First-principles data

We ran r2SCAN on NiCu₈Zn₃ in Pm and found that its elastic constant C46 is 0.2 GPa.
When PdGa2I8 in C2/m is calculated with r2SCAN+rVV10, the elastic constant C11 is 28.0 GPa, the elastic constant C12 is 4.5 GPa, the elastic constant C13 is 11.2 GPa, the elastic constant C22 is 13.0 GPa, the elastic constant C23 is 4.9 GPa and the elastic constant C33 is 21.2 GPa.
When CuMn₂(AsO₄)₂ in P-1 is calculated with r2SCAN+U, the elastic constant C11 is 145 GPa, the elastic constant C12 is 68.0 GPa, the elastic constant C13 is 64.2 GPa, the elastic constant C22 is 104 GPa, the elastic constant C23 is 49.1 GPa and the elastic constant C33 is 127 GPa.
We ran r2SCAN+rVV10 on BiPd₂Te₂ in P6₃/mmc and found that its elastic constant C11 is 96.5 GPa, its elastic constant C12 is 63.4 GPa, its elastic constant C13 is 37.0 GPa, its elastic constant C33 is 76.6 GPa and its elastic constant C44 is 27.4 GPa.
When CaReO₄Cl·2H₂O in Cmcm is calculated with r2SCAN, the elastic constant C44 is 24.4 GPa, the elastic constant C55 is 20.1 GPa and the elastic constant C66 is 17.1 GPa.
We ran r2SCAN on YPt₃Si in I4mm and found that its elastic constant C11 is 234 GPa, its elastic constant C12 is 160 GPa, its elastic constant C13 is 136 GPa, its elastic constant C33 is 290 GPa, its elastic constant C44 is 65.7 GPa and its elastic constant C66 is 100 GPa.
We ran r2SCAN on YNi₃Ga₂ in P6/mmm and found that its elastic constant C11 is 214 GPa, its elastic constant C12 is 87.7 GPa, its elastic constant C13 is 99.5 GPa, its elastic constant C33 is 259 GPa and its elastic constant C44 is 64.2 GPa.
We ran r2SCAN on MoNi in P2₁/m and found that its elastic constant C46 is -25.3 GPa.
When Ba3CrTa2O9 in C2/m is calculated with r2SCAN+U, the elastic constant C46 is 6.7 GPa.
When C6H18Cl4N2Pt in P21/c is calculated with r2SCAN+rVV10, the elastic constant C44 is 8.9 GPa, the elastic constant C55 is 7.9 GPa, the elastic constant C66 is 7.9 GPa, the elastic constant C15 is -2.6 GPa, the elastic constant C25 is 1.5 GPa and the elastic constant C35 is -1.4 GPa.
When YCrFe₁₁ in Imm2 is calculated with r2SCAN, the elastic constant C44 is 60.7 GPa, the elastic constant C55 is 73.9 GPa and the elastic constant C66 is 81.8 GPa.
We ran r2SCAN+rVV10 on CoVSe₂ in P-4m2 and found that its elastic constant C11 is 100 GPa, its elastic constant C12 is 24.4 GPa, its elastic constant C13 is 13.2 GPa, its elastic constant C33 is 33.4 GPa, its elastic constant C44 is 12.8 GPa and its elastic constant C66 is 38.7 GPa.
When CaCo3(P2O7)2 in P21/c is calculated with r2SCAN+U, the elastic constant C11 is 155 GPa, the elastic constant C12 is 61.5 GPa, the elastic constant C13 is 76.3 GPa, the elastic constant C22 is 145 GPa, the elastic constant C23 is 78.2 GPa and the elastic constant C33 is 206 GPa.
We ran r2SCAN on Sr2Cu4SbAs3 in P-4m2 and found that its elastic constant C11 is 114 GPa, its elastic constant C12 is 57.6 GPa, its elastic constant C13 is 61.1 GPa, its elastic constant C33 is 121 GPa, its elastic constant C44 is 46.1 GPa and its elastic constant C66 is 33.6 GPa.
We ran r2SCAN+U on Ti(SO3)2 in P21/c and found that its elastic constant C44 is 62.5 GPa, its elastic constant C55 is 36.9 GPa, its elastic constant C66 is 41.8 GPa, its elastic constant C15 is 38.0 GPa, its elastic constant C25 is 43.4 GPa and its elastic constant C35 is 27.7 GPa.
We ran r2SCAN+rVV10 and HSE06 on ZnMnGa4Se8 in P-4 and found that its elastic constant C11 is 63.7 GPa, its elastic constant C12 is 30.3 GPa, its elastic constant C13 is 36.6 GPa, its elastic constant C33 is 68.1 GPa, its elastic constant C44 is 36.1 GPa and its elastic constant C66 is 32.5 GPa.
We ran r2SCAN on Sr₂Ag₃Al in Cm and found that its elastic constant C11 is 64.9 GPa, its elastic constant C12 is 37.5 GPa, its elastic constant C13 is 25.9 GPa, its elastic constant C22 is 73.7 GPa, its elastic constant C23 is 38.9 GPa and its elastic constant C33 is 66.5 GPa.
When Na₆U₂Mo₄O₂₁ in P-1 is calculated with r2SCAN, the elastic constant C24 is -2.5 GPa, the elastic constant C25 is -5.8 GPa, the elastic constant C26 is 5.1 GPa, the elastic constant C34 is 6.5 GPa, the elastic constant C35 is -15.5 GPa and the elastic constant C36 is -3.1 GPa.
When C₃H₆N₈Na₂O₄ in P-1 is calculated with r2SCAN+rVV10, the elastic constant C44 is 18.1 GPa, the elastic constant C55 is 8.0 GPa, the elastic constant C66 is 6.8 GPa, the elastic constant C14 is 0.3 GPa, the elastic constant C15 is -2.3 GPa and the elastic constant C16 is -0.9 GPa.
We ran r2SCAN+rVV10 on C₁₃H₁₀ClNO₃S in P-1 and found that its elastic constant C24 is 0.6 GPa, its elastic constant C25 is -1.5 GPa, its elastic constant C26 is 0.2 GPa, its elastic constant C34 is -3.0 GPa, its elastic constant C35 is -0.1 GPa and its elastic constant C36 is -0.7 GPa.
When CsHg(NO₃)Cl₂ in P6₃/mmc is calculated with r2SCAN, the elastic constant C11 is 33.1 GPa, the elastic constant C12 is 16.2 GPa, the elastic constant C13 is 9.7 GPa, the elastic constant C33 is 14.6 GPa and the elastic constant C44 is 4.9 GPa.
When Pd₃Zn₅ in Cmmm is calculated with r2SCAN, the elastic constant C44 is 44.9 GPa, the elastic constant C55 is 57.1 GPa and the elastic constant C66 is 78.7 GPa.
When Sr₂CoTeO₆ in P2₁/c is calculated with r2SCAN+U, the elastic constant C46 is -1.2 GPa.
We ran r2SCAN+rVV10 on Ba2MgAsP in Cmc21 and found that its elastic constant C11 is 81.8 GPa, its elastic constant C12 is 22.5 GPa, its elastic constant C13 is 26.4 GPa, its elastic constant C22 is 62.0 GPa, its elastic constant C23 is 29.5 GPa and its elastic constant C33 is 64.4 GPa.